Calculated properties

At the r²SCAN level, U₂ScNa₃S₆ [C2/m] shows a unit cell volume of 544.6 Å³ and a number of atoms in the cell of 24.

At the r²SCAN+rVV10 level, Sc₃Te₄ [C2/m] shows a unit cell volume (14 atoms) of 399.0 Å³.

At the HSEsol level, Al₄MgTe₇ [C2] shows a unit cell volume (24 atoms) of 751.7 Å³.

At the r²SCAN level, Sn₃Rh₂Ge [Fmm2] shows a unit cell volume of 450.1 Å³ and a number of atoms in the cell of 24.